Computed values

Within r2SCAN meta-GGA, In2GeS5 (space group C2/m, #12) is found to have a unit cell volume (32 atoms) of 739.8 Å³.

RuPSe (space group P21/c, #14) was studied in optPBE-vdW, where its volume of the unit cell (12 atoms) equals 203.6 Å³.

BaAuIn3 (space group I4mm) was studied in DFT-LDA, where its volume of the conventional unit cell (10 atoms) equals 261.3 Å³ and its volume per atom equals 26.13 Å³.

Ni5Cu (space group P4/mmm, #123) was studied in EAM (force field), where its unit-cell volume equals 66.27 Å³, its number of atoms in the cell equals 6 and its volume per atom equals 11.04 Å³.

RbLiMoO4 (space group P31c, #159) was studied in HSE06 hybrid DFT, where its unit cell volume equals 258.4 Å³ and its number of formula units Z equals 2.

Within r2SCAN meta-GGA, ZrTiN2H2 (space group P4mm, #99) is found to have a volume of the conventional unit cell of 63.67 Å³ and a number of atoms in the cell of 6.

TlLa4Cl5 (space group C2/m, #12) was studied in r²SCAN+rVV10, where its volume of the unit cell (20 atoms) equals 612.0 Å³.

Ca2CdTe2S (space group Immm) was studied in WC, where its conventional cell volume (Z = 2) equals 330.1 Å³.

Within r2SCAN meta-GGA, Ni2ZnGa (space group Fm-3m, #225) is found to have a unit-cell volume of 187.7 Å³ and a number of atoms in the cell of 16.

W3BC3 (space group Imm2) was studied in DFT (PBEsol), where its unit-cell volume (14 atoms) equals 138.1 Å³.

Cu4BN2Cl (space group P4/mmm, #123) was studied in optB88-vdW, where its cell volume V equals 101.9 Å³ and its number of atoms in the cell equals 8.

Within PET-MAD-S 1.6 (machine-learned potential), Ba2CuP2 (space group Cmc21, #36) is found to have a unit cell volume of 582.4 Å³ and a number of atoms in the cell of 20.

Within PET-OMat-S (machine-learned potential), Rb2AgSbCl6 (space group Fm-3m) is found to have a unit cell volume of 1243 Å³, a number of formula units Z of 4 and a volume per atom of 31.06 Å³.

Within r2SCAN meta-GGA, NiPd3Cu4 (space group Immm, #71) is found to have a unit-cell volume of 204.2 Å³ and a number of formula units Z of 2.

Within r2SCAN meta-GGA, Mg2GeO4 (space group P-3m1, #164) is found to have a conventional cell volume of 153.7 Å³, a number of formula units Z of 2 and a volume per atom of 10.98 Å³.

Ba3In4O9 (space group R32) was studied in r2SCAN meta-GGA, where its volume of the conventional unit cell (hexagonal axes) equals 740.2 Å³ and its number of formula units Z equals 3.

Within DFT (PBEsol), α-GaF3 is found to have a conventional cell volume (hexagonal axes, Z = 6) of 282.4 Å³.

Within DFT (PBEsol), BeTe (space group F-43m) is found to have a unit cell volume (Z = 4) of 176.8 Å³.

S2O3F4 (space group P1, #1) was studied in r²SCAN+D3, where its conventional cell volume (Z = 1) equals 123.1 Å³ and its volume per atom equals 13.68 Å³.

Within r²SCAN+D4, half-Heusler LuPtBi (space group F-43m) is found to have a volume of the conventional unit cell (Z = 4) of 287.8 Å³.

rutile HfO2 (space group P42/mnm) was studied in DFT (PBE), where its unit cell volume equals 75.17 Å³ and its number of atoms in the cell equals 6.

Within r²SCAN+rVV10, PaC (space group P63/mmc) is found to have a unit cell volume of 75.52 Å³ and a number of atoms in the cell of 4.

Within DFT-LDA, AgAuSb (space group P4/nmm, #129) is found to have a unit-cell volume of 130.1 Å³, a number of formula units Z of 2 and a volume per atom of 21.69 Å³.

Within DFT (PBEsol), Cu12Zn3Sn (space group P4/mmm) is found to have a unit-cell volume of 197.3 Å³ and a number of atoms in the cell of 16.